Calculated properties

DFT (PBE) predicts that hexagonal Ti6ZnSn (#187) has a unit cell volume of 138.0 Å³ and a number of atoms in the cell of 8.

N12 predicts that monoclinic In3S2 (#12) has a unit cell volume (10 atoms) of 241.7 Å³ and a volume per atom of 24.17 Å³.

DFT (PBE) gives cubic copper dioxide (CuO2) (#227) a conventional cell volume (Z = 16) of 567.1 Å³.

DFT (PBEsol) gives GeSi2C3 (P3m1) a volume of the conventional unit cell of 130.1 Å³ and a number of formula units Z of 2.